Calculated properties

crystal & symmetry & case & method & remark & result \\
\hline
Pd5InSe2 & I4/mmm & (001)-oriented surface & r2SCAN+rVV10 & - & E_surf 0.26 J m-2 \\
Sc3NiSi3 & C2/m & (001)-oriented surface, ScSi-terminated, with Sc beneath & r²SCAN & - & tensile surface stress τ averaged over in-plane directions 1.9 N/m \\
GaCrRuO6 & P42nm & - & r2SCAN+U & - & hole effective mass m_h* in the (001) plane 3.0 m_0; m_h* along c 4.3 m_0 \\
a-Hf20.3Sr11.5Sc6.5O61.8 & - & - & r2SCAN+rVV10 & a learned potential made the glass; this method failed its lab check; its conductivities tend to be low & κ_AF at 100 K 0.381 W m-1 K-1; κ_AF at 150 K 0.512 W m-1 K-1; κ_AF at 200 K 0.607 W m-1 K-1; κ_AF at 250 K 0.673 W m-1 K-1; κ_AF at 400 K 0.777 W m-1 K-1; κ_AF at 500 K 0.808 W m-1 K-1 \\
NpPt & Cmcm & biaxial ε_∥ = +2%, (001) plane & HSE06 & - & calculated E_gap 0.00 eV \\
ScZr3 & P63/mmc & - & r²SCAN & - & real permittivity ε′ at 633 nm 2.5; imaginary permittivity ε″ at 633 nm 28 \\
a-Nb20.5La5.7Bi3.8Si1.6O68.5 & - & - & r2SCAN+rVV10 & a learned potential made the glass & volumetric mass density 5.296 g cm⁻³; E-modulus 68.206 GPa; average number of nearest neighbors per cation 5.984; average bond length 2.131 Å; energy of formation -2.901 eV/atom \\
Cu2HfIn & Fm-3m & - & r²SCAN & - & G 56.6 GPa; E-modulus 149 GPa; Poisson's ratio (μ) 0.32; ρ_calc 10.9 g cm⁻³; inverse volume compressibility 137 GPa; elastic anisotropy index Aᵁ 1.1 \\
La5BiTe4 & I4/mmm & - & PBEsol + SOC & - & plasma energy ħω_p 4.1 eV; rms Fermi velocity √⟨v_F²⟩ 0.60 ×10⁶ m/s; electron–phonon coupling-weighted log-average phonon energy ħω_log 9.7 meV; coupling-weighted RMS phonon energy 11 meV; EPC constant λ × second moment of the phonon energy ⟨ω²⟩ 40 meV²; energy below which phonons contribute 50% of the EPC constant λ 10 meV \\
B19 MoIr & - & under uniaxial strain of -2% in the [001] direction & PBEsol & - & lowest optical-branch frequency at the BZ center (negative for an imaginary mode) 103.5 cm-1 \\
Hf2TaSi2 & P4/mbm & - & r²SCAN & - & bulk modulus K 175 GPa \\
Ag3CuF6 & R-3 & - & r²SCAN & - & hull distance 25 meV atom⁻¹; cohesive energy E_c 3.20 eV/atom; ρ_calc 5.75 g cm⁻³ \\
defect chalcopyrite CdIn2Te4 & I-4 & - & rev-vdW-DF2 & - & formation energy from the elements -0.33 eV/atom \\
BaHfSb2 & R-3m & - & HSE06 & doubtful: it includes the strain energy of another functional's geometry & formation energy from the elements -0.89 eV/atom \\
Hg2Cd3SeS4 & I-4m2 & - & r2SCAN + SOC & The undoped crystal's own electrons and holes change the coefficient by 10 μV/K or more up to 10¹⁸ per cm³ at 600 K and up to 10¹⁹ at 900 K, and the second set's often at heavier doping and lower temperature too. Those values, of which some even have their sign reversed, hang on the gap, and on giving electrons and holes the same relaxation time. r2SCAN usually makes a gap too narrow & intrinsic a-axis conductivity per unit relaxation time (σ_a/τ) at T = 300 K 0.00012 ×10¹⁸ per Ω m s; intrinsic a-axis conductivity per unit relaxation time (σ_a/τ) at T = 600 K 0.044 ×10¹⁸ per Ω m s; intrinsic a-axis conductivity per unit relaxation time (σ_a/τ) at T = 900 K 0.36 ×10¹⁸ per Ω m s; intrinsic σ/τ along c at 300 K 9.7e-05 ×10¹⁸ per Ω m s; intrinsic σ/τ along c at 600 K 0.034 ×10¹⁸ per Ω m s; intrinsic σ/τ along c at 900 K 0.28 ×10¹⁸ per Ω m s \\
Ba8RhAs3Cl4 & R-3m & - & HSE06 & - & calculated E_gap 1.85 eV \\